DFT results

crystal & method & Fermi-level density of states [per eV per atom] \\
\hline
monoclinic trinickel tetraselenide & r2SCAN & 0.42 \\